According to r2SCAN+rVV10, hexagonal KNiSb (P63/mmc) has a calculated density of 4.40 g/cm3, an E_hull (compound itself excluded from the hull) of 247 meV atom⁻¹, an atomization energy per atom of 3.01 eV per atom and a total DOS at the Fermi energy of 0.92 per eV per atom.

At the PW91 level, tetragonal LaRu2P2 (I4/mmm) shows a mean atomic volume of 17.9 A^3/atom.

At the PBE level, RbLiSn2 (Fd-3m) shows a ΔEf of -0.27 eV per atom.

According to PW91, FeSi-type manganese monosilicide(001) (4.5 Å film) has a workfunction of 4.43 eV.

According to PBEsol, alpha-magnesium antimonide (-2% uniaxial strain along [11-20]) has an energy relative to the unstrained structure of 1.758 meV atom⁻¹ and an axial stress under uniaxial loading (tensile positive) of -1.106 GPa.

At the r²SCAN level, rhombohedral YBiI6 (R3) shows a calculated density of 4.77 g/cm3, an E_hull (compound itself excluded from the hull) of 1 meV atom⁻¹ and an atomization energy per atom of 2.83 eV per atom.

At the r2SCAN+U level, orthorhombic K2NiO3 (Cmcm) shows a maximum local magnetic moment of 1.86 Bohr magnetons, a magnetic polarization J of 0.00 T and an E(lowest non-FM order) − E(FM) of -184.3 meV per magnetic atom.

According to LDA, TiPdGe (F-43m) has an orientationally averaged effective hole mass (harmonic average) of 0.836 m_0, a Hill shear modulus of 57.96 GPa, an aggregate Young's modulus Y (VRH) of 155.3 GPa, a C11 of 208.3 GPa and a C12 of 138.1 GPa.

At the r²SCAN level, orthorhombic BaCuScSe3 (Cmcm) shows a mean atomic volume of 24.1 A^3/atom.

At the r²SCAN level, rhombohedral lithium hexafluorotantalate (R-3) shows a static k value of 6.1.

According to r2SCAN+rVV10, tetragonal YCuSb2 (P4/nmm) has a mean atomic volume of 22.6 A^3/atom.

At the HSE06 level, orthorhombic Ga8P6Se2S (C2221) shows a mean atomic volume of 21.6 A^3/atom.